Computed values

Q: What does r2SCAN meta-GGA give for cubic Al2FeCr in #225?
A: The stiffness coefficient c11 is 201 GPa, the stiffness coefficient c12 is 90.3 GPa and the stiffness coefficient c44 is 139 GPa.

Task: estimate the r2SCAN+rVV10 result for monoclinic InAu2Te3 in #9.
Answer: stiffness coefficient c46 -4.8 GPa

Q: What does r2SCAN meta-GGA give for tetragonal Al4Au3NiY2 in #115?
A: The stiffness coefficient c11 is 166 GPa, the stiffness coefficient c12 is 71.4 GPa, the stiffness coefficient c13 is 97.6 GPa, the stiffness coefficient c33 is 162 GPa, the stiffness coefficient c44 is 40.3 GPa and the stiffness coefficient c66 is 37.1 GPa.

Q: What does r2SCAN meta-GGA give for Hf2ZrN in Cmmm?
A: The stiffness coefficient c44 is 37.0 GPa, the stiffness coefficient c55 is 92.6 GPa and the stiffness coefficient c66 is 109 GPa.

Task: estimate the r2SCAN meta-GGA result for cubic Ir7Y4Ge6 in #229.
Answer: stiffness coefficient c11 294 GPa, stiffness coefficient c12 109 GPa and stiffness coefficient c44 113 GPa

Task: estimate the r2SCAN meta-GGA result for Y2PtCu3 in Pmm2.
Answer: stiffness coefficient c11 111 GPa, stiffness coefficient c12 68.8 GPa, stiffness coefficient c13 68.6 GPa, stiffness coefficient c22 147 GPa, stiffness coefficient c23 120 GPa and stiffness coefficient c33 152 GPa

Task: estimate the r2SCAN meta-GGA result for rhombohedral InRu4Ti3 in #166.
Answer: stiffness coefficient c11 341 GPa, stiffness coefficient c12 155 GPa, stiffness coefficient c13 159 GPa, stiffness coefficient c33 322 GPa, stiffness coefficient c44 109 GPa and stiffness coefficient c14 8.6 GPa

Task: estimate the r2SCAN meta-GGA result for orthorhombic Bi2BaO5 in #63.
Answer: stiffness coefficient c44 33.2 GPa, stiffness coefficient c55 34.7 GPa and stiffness coefficient c66 11.0 GPa